1. CoRb2S2 (Ibam, #72): r²SCAN+rVV10 mean Bader charge (Rb) 0.79 e, mean Bader charge (Co) 0.84 e, mean Bader charge (S) -1.21 e
2. InSnY2 (P2_1/m, #11): r²SCAN permittivity at 633 nm (ε1) 6.5, permittivity at 633 nm (ε2) 14
3. a-O60Sr20Ti20, Ba_Sr center, mean value for the sites sampled: HSE (remark: this method missed its lab check; a learned potential made the glass) vertical level above valence band (charge +1 to 0) 2.36 eV, vertical level below conduction band (charge +1 to 0) 2.49 eV
4. BaTeS3 (Pnma): r²SCAN+rVV10 mean phonon frequency (Ba) 70 cm-1, mean phonon frequency (Te) 137 cm-1, mean phonon frequency (S) 198 cm-1
5. AgF6Pt (C2/c, #15): r²SCAN shear modulus 11.3 GPa, Young's modulus 31.1 GPa, Poisson ratio 0.37, density 6.41 g/cm³, hydrostatic bulk modulus 39.9 GPa, universal anisotropy index 4.3
6. Ag2GeIn2O6 (C2/m, #12): r²SCAN elastic constant (C44) 5.6 GPa, elastic constant (C55) 9.5 GPa, elastic constant (C66) 70.2 GPa, elastic constant (C15) 7.8 GPa, elastic constant (C25) 7.8 GPa, elastic constant (C35) 29.9 GPa
7. BiCNY3 (P-3m1, #164): r²SCAN energy of formation -1.06 eV/atom
8. SbSn3Te4Y8 (R-3m, #166), 121Sb Mössbauer spectroscopy: r²SCAN+rVV10 isomer shift against InSb (Sb) 1.60 mm/s, quadrupole coupling (Sb) -0.94 mm/s, field gradient Vzz (Sb) 2.16 ×10²¹ V/m², field gradient's asymmetry (Sb) 0.00
9. monoclinic ZrO2 (P21/c), Hf on Zr's site next to Ti on Zr's site: r²SCAN binding energy (positive if they attract) (Hf_Zr(0) + Ti_Zr(0) → Hf_Zr–Ti_Zr(0)) 0.00 eV, binding energy (positive if they attract) (Hf_Zr(0) + Ti_Zr(-1) → Hf_Zr–Ti_Zr(-1)) 0.00 eV, binding energy (positive if they attract) (Hf_Zr(0) + Ti_Zr(-2) → Hf_Zr–Ti_Zr(-2)) 0.01 eV
10. MgGa2SnAs4 (I-42m), As vacancy, in the growth that favours it most: r²SCAN+rVV10 with HSE06 band edges formation energy with Fermi level at valence band top (charge +3) 2.35 eV, formation energy with Fermi level at valence band top (charge +2) 1.94 eV, formation energy with Fermi level at valence band top (charge +1) 1.42 eV, formation energy with Fermi level at valence band top (charge 0) 2.28 eV, formation energy with Fermi level at valence band top (charge -1) 3.19 eV, formation energy with Fermi level at valence band top (charge -2) 4.52 eV
11. Bi2Sb2Sn(01-15) surface (P-3m1, #164): r²SCAN work function 4.23 eV
12. CuF6Ta (R-3, #148): r²SCAN+rVV10 density 5.65 g/cm³, energy above competing phases 61 meV/atom, cohesive energy 5.14 eV/atom
13. Ge7InZr4 (I-4m2, #119): r²SCAN volume 18.7 Å³/atom
14. As2O12S3 (P2_1/c, #14): r²SCAN and r²SCAN+rVV10 highest polar longitudinal frequency 1397 cm-1
15. Ru5Sc4V (P4/mmm, #123): r²SCAN calculated band gap 0.00 eV
16. Au2MnSn (P4/mmm): r²SCAN colour CIELAB (L*) 86, colour CIELAB (a*) 2, colour CIELAB (b*) 3, colour CIELAB (C*) 3